First-principles data

- ordered SnSe$_{0.75}$S$_{0.25}$ (space group Pm): r²SCAN+rVV10 electrons per atom (filled shells, Sn 5s) 1.8, band centre from the valence band top (filled shells, Sn 5s) -5.90 eV, electrons per atom (filled shells, Sn 5p) 1.8, electrons per atom (filled shells, Se 4p) 4.5, band centre from the valence band top (filled shells, Se 4p) -2.96 eV, electrons per atom (filled shells, S 3p) 4.6
- strontium zirconium trioxide (space group P4mm): r2SCAN electrons per atom (filled shells, Zr 4d) 1.8, band centre from the valence band top (filled shells, Zr 4d) -2.92 eV, electrons per atom (filled shells, O 2p) 5.1, band centre from the valence band top (filled shells, O 2p) -1.80 eV
- YRh4O8 (space group R-3m): r2SCAN electrons per atom (filled shells, Y 4d) 1.2, band centre from the Fermi level (filled shells, Y 4d) -4.80 eV, electrons per atom (filled shells, Rh 4d) 7.2, band centre from the Fermi level (filled shells, Rh 4d) -2.84 eV, electrons per atom (filled shells, O 2p) 4.8, band centre from the Fermi level (filled shells, O 2p) -4.62 eV
- ordered YGaGe$_{0.5}$Si$_{0.5}$ (space group Amm2): r2SCAN electrons per atom (filled shells, Y 4d) 2.2, band centre from the Fermi level (filled shells, Y 4d) -2.56 eV, electrons per atom (filled shells, Ga 4s) 1.1, band centre from the Fermi level (filled shells, Ga 4s) -6.52 eV, electrons per atom (filled shells, Ga 4p) 2.1, band centre from the Fermi level (filled shells, Ga 4p) -3.87 eV
- La$_{3}$SnTe$_{2}$ (space group Immm): r²SCAN+rVV10 electrons per atom (filled shells, Sn 5p) 3.0, band centre from the Fermi level (filled shells, Sn 5p) -1.43 eV, electrons per atom (filled shells, Te 5s) 1.6, band centre from the Fermi level (filled shells, Te 5s) -12.02 eV, electrons per atom (filled shells, Te 5p) 4.4, band centre from the Fermi level (filled shells, Te 5p) -3.76 eV
- Ca$_{2}$Pt$_{2}$In (space group C2/c): r2SCAN electrons per atom (filled shells, Pt 5d) 9.3, band centre from the Fermi level (filled shells, Pt 5d) -3.15 eV, electrons per atom (filled shells, In 5s) 1.5, band centre from the Fermi level (filled shells, In 5s) -5.78 eV, electrons per atom (filled shells, In 5p) 2.6, band centre from the Fermi level (filled shells, In 5p) -2.63 eV
- C$_{8}$H$_{6}$O$_{6}$Pb (space group P$\bar{1}$): r²SCAN+rVV10 electrons per atom (filled shells, Pb 6s) 1.9, band centre from the valence band top (filled shells, Pb 6s) -5.46 eV, electrons per atom (filled shells, Pb 6p) 0.9, band centre from the valence band top (filled shells, Pb 6p) -3.60 eV, electrons per atom (filled shells, H 1s) 0.5, band centre from the valence band top (filled shells, H 1s) -6.59 eV
- ordered SrAu$_{2}$Ga$_{0.5}$Al$_{1.5}$ (space group P$\bar{4}$m2): r2SCAN electrons per atom (filled shells, Au 5d) 9.6, band centre from the Fermi level (filled shells, Au 5d) -5.28 eV, electrons per atom (filled shells, Ga 4s) 1.4, band centre from the Fermi level (filled shells, Ga 4s) -6.29 eV, electrons per atom (filled shells, Ga 4p) 2.5, band centre from the Fermi level (filled shells, Ga 4p) -2.99 eV
- Pd$_{2}$Ag$_{3}$Au$_{4}$ (space group C2/m): r2SCAN electrons per atom (filled shells, Pd 4d) 9.5, band centre from the Fermi level (filled shells, Pd 4d) -2.13 eV, electrons per atom (filled shells, Ag 4d) 9.9, band centre from the Fermi level (filled shells, Ag 4d) -4.51 eV, electrons per atom (filled shells, Au 5d) 9.8, band centre from the Fermi level (filled shells, Au 5d) -4.21 eV
- Ba$_{2}$TiSe$_{3}$S (space group Immm): r²SCAN+rVV10 electrons per atom (filled shells, S 3p) 4.9, band centre from the Fermi level (filled shells, S 3p) -2.80 eV
- Ag8Zn2In (space group C2/m): r2SCAN electrons per atom (filled shells, Ag 4d) 9.9, band centre from the Fermi level (filled shells, Ag 4d) -5.07 eV, electrons per atom (filled shells, Zn 3d) 10, band centre from the Fermi level (filled shells, Zn 3d) -7.72 eV, electrons per atom (filled shells, In 5s) 1.5, band centre from the Fermi level (filled shells, In 5s) -5.86 eV
- Tl3(SO4)F (space group P-43m): r2SCAN electrons per atom (filled shells, O 2p) 4.9, band centre from the valence band top (filled shells, O 2p) -3.28 eV, electrons per atom (filled shells, F 2p) 5.6, band centre from the valence band top (filled shells, F 2p) -2.59 eV
- La$_{2}$MgNi$_{4}$As$_{3}$ (space group P$\bar{4}$m2): r2SCAN electrons per atom (filled shells, La 5d) 2.4, band centre from the Fermi level (filled shells, La 5d) -2.78 eV, electrons per atom (filled shells, La 4f) 0.2, band centre from the Fermi level (filled shells, La 4f) -1.91 eV, electrons per atom (filled shells, Ni 3d) 8.9, band centre from the Fermi level (filled shells, Ni 3d) -1.83 eV
- Cs$_{2}$MnPdBr$_{6}$ (space group Fm$\bar{3}$m): r²SCAN+U+rVV10 electrons per atom (filled shells, Br 4p) 5.6, band centre from the valence band top (filled shells, Br 4p) -1.89 eV
- HfTi$_{5}$Pt$_{6}$ (space group Cmmm): r2SCAN electrons per atom (filled shells, Hf 5d) 3.1, band centre from the Fermi level (filled shells, Hf 5d) -3.17 eV, electrons per atom (filled shells, Ti 3d) 2.9, band centre from the Fermi level (filled shells, Ti 3d) -2.13 eV, electrons per atom (filled shells, Pt 5d) 8.9, band centre from the Fermi level (filled shells, Pt 5d) -4.21 eV
- C$_{19}$H$_{13}$ClO (space group Pc): r²SCAN+rVV10 electrons per atom (filled shells, Cl 3p) 5.1, band centre from the valence band top (filled shells, Cl 3p) -3.54 eV
- Cs$_{3}$Tb$_{3}$PuS$_{8}$ (space group R$\bar{3}$m): r²SCAN+rVV10 electrons per atom (filled shells, S 3p) 4.8, band centre from the valence band top (filled shells, S 3p) -1.75 eV
- MnGaSi (space group I4/mmm): r2SCAN electrons per atom (filled shells, Si 3p) 2.7, band centre from the Fermi level (filled shells, Si 3p) -5.05 eV
- NiPd2AuAl4 (space group R-3m): r2SCAN electrons per atom (filled shells, Al 3p) 2.3, band centre from the Fermi level (filled shells, Al 3p) -4.58 eV
- AlC4N2H4Br3 (space group C2/c): r²SCAN+rVV10 electrons per atom (filled shells, H 1s) 0.7, band centre from the valence band top (filled shells, H 1s) -6.02 eV, electrons per atom (filled shells, Br 4p) 5.5, band centre from the valence band top (filled shells, Br 4p) -1.02 eV
- Sr$_{2}$ZrPt$_{4}$Ga$_{3}$ (space group P$\bar{4}$m2): r2SCAN electrons per atom (filled shells, Zr 4d) 3.0, band centre from the Fermi level (filled shells, Zr 4d) -2.71 eV, electrons per atom (filled shells, Pt 5d) 9.0, band centre from the Fermi level (filled shells, Pt 5d) -3.68 eV, electrons per atom (filled shells, Ga 4s) 1.3, band centre from the Fermi level (filled shells, Ga 4s) -6.83 eV
- LaAu2Zn4 (space group P42/mnm): r2SCAN electrons per atom (filled shells, Zn 3d) 10, band centre from the Fermi level (filled shells, Zn 3d) -7.69 eV
- NaLi$_{3}$MnN$_{3}$ (space group R$\bar{3}$): r2SCAN electrons per atom (filled shells, Mn 3d) 5.2, band centre from the Fermi level (filled shells, Mn 3d) -4.28 eV, electrons per atom (filled shells, N 2p) 4.4, band centre from the Fermi level (filled shells, N 2p) -3.55 eV
- TiNb$_{4}$Mn$_{5}$ (space group P4/mmm): r2SCAN electrons per atom (filled shells, Ti 3d) 2.9, band centre from the Fermi level (filled shells, Ti 3d) -1.63 eV, electrons per atom (filled shells, Nb 4d) 4.3, band centre from the Fermi level (filled shells, Nb 4d) -2.59 eV, electrons per atom (filled shells, Mn 3d) 6.0, band centre from the Fermi level (filled shells, Mn 3d) -1.59 eV
- C$_{13}$H$_{8}$CuN$_{7}$S (space group P2$_{1}$/m): r²SCAN+rVV10 electrons per atom (filled shells, Cu 3d) 9.6, band centre from the valence band top (filled shells, Cu 3d) -1.20 eV, electrons per atom (filled shells, C 2p) 2.4, band centre from the valence band top (filled shells, C 2p) -6.10 eV, electrons per atom (filled shells, N 2p) 3.2, band centre from the valence band top (filled shells, N 2p) -5.42 eV
- ordered Zr$_{0.75}$Ti$_{0.25}$As$_{0.5}$P$_{0.5}$ (space group P3m1): r2SCAN electrons per atom (filled shells, Zr 4d) 3.1, band centre from the Fermi level (filled shells, Zr 4d) -3.08 eV, electrons per atom (filled shells, Ti 3d) 2.9, band centre from the Fermi level (filled shells, Ti 3d) -2.47 eV, electrons per atom (filled shells, As 4s) 1.6, band centre from the Fermi level (filled shells, As 4s) -11.25 eV
- LaGaO$_{2}$S (space group P4mm): r2SCAN electrons per atom (filled shells, La 5d) 1.3, band centre from the valence band top (filled shells, La 5d) -2.46 eV, electrons per atom (filled shells, La 4f) 0.2, band centre from the valence band top (filled shells, La 4f) -1.57 eV, electrons per atom (filled shells, Ga 4s) 0.6, band centre from the valence band top (filled shells, Ga 4s) -6.03 eV
- CsCoRhCl$_{6}$ (space group C2): r²SCAN+U+rVV10 electrons per atom (filled shells, Cl 3p) 5.5, band centre from the valence band top (filled shells, Cl 3p) -2.64 eV
- Y$_{5}$V$_{2}$O$_{12}$ (space group C2/m): r²SCAN+U electrons per atom (filled shells, Y 4d) 1.1, band centre from the valence band top (filled shells, Y 4d) -3.14 eV, electrons per atom (filled shells, V 3d) 2.9, band centre from the valence band top (filled shells, V 3d) -4.13 eV, electrons per atom (filled shells, O 2p) 4.9, band centre from the valence band top (filled shells, O 2p) -2.85 eV
- La$_{2}$Pd$_{5}$Zn (space group I4mm): r2SCAN electrons per atom (filled shells, La 5d) 2.0, band centre from the Fermi level (filled shells, La 5d) -3.14 eV, electrons per atom (filled shells, La 4f) 0.2, band centre from the Fermi level (filled shells, La 4f) -2.84 eV, electrons per atom (filled shells, Pd 4d) 9.3, band centre from the Fermi level (filled shells, Pd 4d) -3.38 eV
- Rb4AgAuP2 (space group C2/m): r²SCAN+rVV10 electrons per atom (filled shells, Rb 4p) 6.0, band centre from the valence band top (filled shells, Rb 4p) -12.22 eV, electrons per atom (filled shells, Ag 4d) 9.8, band centre from the valence band top (filled shells, Ag 4d) -4.28 eV, electrons per atom (filled shells, Au 5d) 9.7, band centre from the valence band top (filled shells, Au 5d) -3.92 eV
- C$_{2}$H$_{8}$Cl$_{6}$CuNZr (space group P2$_{1}$/c): r²SCAN+rVV10 electrons per atom (filled shells, Zr 4d) 2.1, band centre from the valence band top (filled shells, Zr 4d) -3.82 eV, electrons per atom (filled shells, C 2p) 3.1, band centre from the valence band top (filled shells, C 2p) -5.67 eV, electrons per atom (filled shells, Cl 3p) 5.5, band centre from the valence band top (filled shells, Cl 3p) -3.18 eV